Crystal	Space group	Theory	Remark	Net magnetic moment [μB/formula unit]
Ni3Cl5Br	Cm	r2SCAN0	another spin order may be lower	6.00
CsGe2VBr8	P-3	r2SCAN+U+rVV10	-	0.00
InRh2Y5	I4/mcm	r²SCAN	-	0.62
NbMgAc2O6	P21/c	r²SCAN	-	1.0
AlZn2Pd3	P4/mmm	r²SCAN	-	0.00
ZrPt	Pm-3m	r²SCAN	-	0.00
Fe5Li9O14	C2/m	r2SCAN+U	-	13.00
PuLa3Rb4O8	R-3m	r2SCAN+U	-	5.00
NaSb5Te8	P2/m	r2SCAN+rVV10	-	0.00
Ti4P7	Pm	r²SCAN	-	0.00
CaSnTe2	P4/mmm	r2SCAN+rVV10	-	0.00
Th4Ge3Bi	R-3m	r2SCAN+rVV10	-	0.00
SrMg6Al2	P4/mmm	r2SCAN+rVV10	-	0.00
MnFe2F8	I-42m	HSE	not the ground state	15.00
Al(OH)3	P212121	HSE	-	0.00
Rb2Se3	Cmc21	r2SCAN+rVV10	-	0.00